With r2SCAN, we obtain for HfCuAg [P4/nmm, No. 129] a net magnetic moment μ of 0.11 μ_B/atom.